Within PBE with harmonic solubility and trapping, deuterium dissolved in a dilute Ir–Ti alloy (10 ppm Ti) at +1.2 GPa and 500 °C (remark: positive pressure is hydrostatic tension) is found to have a log10 of the apparent Sieverts' constant in mol/(m³ Pa^½) of -6.32.